Computed values

| Crystal | Symmetry | Method | Result |
|---|---|---|---|
| YCe₂Tl₃S₆ | #12 | r2SCAN+rVV10 | yttrium electric field gradient (Vzz) 1.63 ×10²¹ V/m²; quadrupole asymmetry parameter for yttrium 0.35 |
| AuNiMg₂ | #123 | r²SCAN | magnesium electric field gradient (Vzz) -0.01 ×10²¹ V/m²; nickel electric field gradient (Vzz) -0.77 ×10²¹ V/m²; quadrupole asymmetry parameter for nickel 0.00; Ni NQCC (absolute value) 3.03 MHz; highest Ni NQR frequency 1.51 MHz |
| IrCoCa₂ | #160 | r2SCAN+rVV10 | cobalt electric field gradient (Vzz) 4.02 ×10²¹ V/m²; quadrupole asymmetry parameter for cobalt 0.00; Co NQCC (absolute value) 40.9 MHz; highest Co NQR frequency 8.76 MHz |
| Y₈GeSe₃S₄ | #166 | r²SCAN | germanium electric field gradient (Vzz) -0.19 ×10²¹ V/m²; quadrupole asymmetry parameter for germanium 0.00; Ge NQCC (absolute value) 0.924 MHz; highest Ge NQR frequency 0.154 MHz; selenium electric field gradient (Vzz) -2.24 ×10²¹ V/m²; quadrupole asymmetry parameter for selenium 0.67 |
| Ba2AgAuZn | P21/m | r²SCAN | silver electric field gradient (Vzz) 7.13 ×10²¹ V/m²; zinc electric field gradient (Vzz) 2.01 ×10²¹ V/m²; quadrupole asymmetry parameter for zinc 0.00; Zn NQCC (absolute value) 5.94 MHz; highest Zn NQR frequency 1.78 MHz |
| RaSrI4 | R-3m | r2SCAN+rVV10 | radium electric field gradient (Vzz) -0.92 ×10²¹ V/m²; quadrupole asymmetry parameter for radium 0.00; strontium electric field gradient (Vzz) -0.64 ×10²¹ V/m²; quadrupole asymmetry parameter for strontium 0.00; Sr NQCC (absolute value) 4.69 MHz; highest Sr NQR frequency 0.781 MHz |
| Al₄Nb₂La | #139 | r²SCAN | lanthanum electric field gradient (Vzz) 2.41 ×10²¹ V/m²; quadrupole asymmetry parameter for lanthanum 0.00; La NQCC (absolute value) 12.0 MHz; highest La NQR frequency 2.58 MHz; niobium electric field gradient (Vzz) -3.06 ×10²¹ V/m²; quadrupole asymmetry parameter for niobium 0.00 |
| SnHgNa₂I₆ | #146 | r2SCAN+rVV10 | tin electric field gradient (Vzz) -2.31 ×10²¹ V/m²; quadrupole asymmetry parameter for tin 0.00 |
| Y2Ga2Te | R-3m | r²SCAN | tellurium electric field gradient (Vzz) 2.58 ×10²¹ V/m²; quadrupole asymmetry parameter for tellurium 0.00 |
| Li₃AgN₄O₁₂ | #155 | r²SCAN | lithium electric field gradient (Vzz) 0.015 ×10²¹ V/m²; quadrupole asymmetry parameter for lithium 0.46; Li NQCC (absolute value) 0.015 MHz; highest Li NQR frequency 0.008 MHz; silver electric field gradient (Vzz) -2.51 ×10²¹ V/m²; quadrupole asymmetry parameter for silver 0.00 |
| WMoMn2P4 | P-6m2 | r²SCAN | manganese electric field gradient (Vzz) -3.06 ×10²¹ V/m²; quadrupole asymmetry parameter for manganese 0.00; Mn NQCC (absolute value) 24.4 MHz; highest Mn NQR frequency 7.32 MHz |
| BaGe₂F₆ | #15 | r²SCAN | barium electric field gradient (Vzz) 3.77 ×10²¹ V/m²; quadrupole asymmetry parameter for barium 0.73; Ba NQCC (absolute value) 21.5 MHz; highest Ba NQR frequency 11.7 MHz; germanium electric field gradient (Vzz) -19.2 ×10²¹ V/m²; quadrupole asymmetry parameter for germanium 0.12 |
| Ru₄NdB₄ | #142 | r²SCAN | ruthenium electric field gradient (Vzz) -5.67 ×10²¹ V/m²; quadrupole asymmetry parameter for ruthenium 0.82; Ru NQCC (absolute value) 63.0 MHz; highest Ru NQR frequency 17.2 MHz; boron electric field gradient (Vzz) 0.39 ×10²¹ V/m²; quadrupole asymmetry parameter for boron 0.74 |
| InAg₄ | #43 | r²SCAN | indium electric field gradient (Vzz) -2.34 ×10²¹ V/m²; quadrupole asymmetry parameter for indium 0.49; In NQCC (absolute value) 43.7 MHz; highest In NQR frequency 7.13 MHz |
| Ba₅Ru₂O₁₁ | #15 | r²SCAN | ruthenium electric field gradient (Vzz) -1.45 ×10²¹ V/m²; quadrupole asymmetry parameter for ruthenium 0.43; Ru NQCC (absolute value) 16.1 MHz; highest Ru NQR frequency 4.67 MHz |
| V₂Zn₂BaO₈ | #147 | r²SCAN | barium electric field gradient (Vzz) -0.41 ×10²¹ V/m²; quadrupole asymmetry parameter for barium 0.00; Ba NQCC (absolute value) 2.35 MHz; highest Ba NQR frequency 1.17 MHz; zinc electric field gradient (Vzz) -1.57 ×10²¹ V/m²; quadrupole asymmetry parameter for zinc 0.00 |
| Y5PtBi2 | Pnma | r2SCAN+rVV10 | bismuth electric field gradient (Vzz) -12.6 ×10²¹ V/m²; quadrupole asymmetry parameter for bismuth 0.80; Bi NQCC (absolute value) 128 MHz; highest Bi NQR frequency 20.3 MHz |
| TaZrS₄ | #12 | r2SCAN+rVV10 | zirconium electric field gradient (Vzz) -3.40 ×10²¹ V/m²; quadrupole asymmetry parameter for zirconium 0.43; Zr NQCC (absolute value) 14.5 MHz; highest Zr NQR frequency 4.19 MHz; tantalum electric field gradient (Vzz) -12.8 ×10²¹ V/m²; quadrupole asymmetry parameter for tantalum 0.53 |
| Co₄NdB | #191 | r²SCAN | boron electric field gradient (Vzz) -0.39 ×10²¹ V/m²; quadrupole asymmetry parameter for boron 0.58; B NQCC (absolute value) 0.385 MHz; highest B NQR frequency 0.203 MHz |
| LiKSb₂S₄ | #63 | r²SCAN | potassium electric field gradient (Vzz) 0.72 ×10²¹ V/m²; quadrupole asymmetry parameter for potassium 0.80; K NQCC (absolute value) 1.06 MHz; highest K NQR frequency 0.581 MHz; lithium electric field gradient (Vzz) -0.103 ×10²¹ V/m²; quadrupole asymmetry parameter for lithium 0.74 |
| AgCa | #62 | r²SCAN | calcium electric field gradient (Vzz) -1.18 ×10²¹ V/m²; quadrupole asymmetry parameter for calcium 0.91; Ca NQCC (absolute value) 1.17 MHz; highest Ca NQR frequency 0.228 MHz; silver electric field gradient (Vzz) 4.77 ×10²¹ V/m²; quadrupole asymmetry parameter for silver 0.82 |
| CuFeV | #63 | r²SCAN | copper electric field gradient (Vzz) 0.16 ×10²¹ V/m²; quadrupole asymmetry parameter for copper 0.95; Cu NQCC (absolute value) 0.871 MHz; highest Cu NQR frequency 0.497 MHz |
| ZnPt₂Rh | #123 | r²SCAN | rhodium electric field gradient (Vzz) -2.55 ×10²¹ V/m²; quadrupole asymmetry parameter for rhodium 0.00; zinc electric field gradient (Vzz) -3.21 ×10²¹ V/m²; quadrupole asymmetry parameter for zinc 0.00; Zn NQCC (absolute value) 9.48 MHz; highest Zn NQR frequency 2.84 MHz |
| Ga₂Ni₈P | #71 | r²SCAN | gallium electric field gradient (Vzz) -2.20 ×10²¹ V/m²; quadrupole asymmetry parameter for gallium 0.08; Ga NQCC (absolute value) 9.08 MHz; highest Ga NQR frequency 4.55 MHz; phosphorus electric field gradient (Vzz) 5.40 ×10²¹ V/m²; quadrupole asymmetry parameter for phosphorus 0.11 |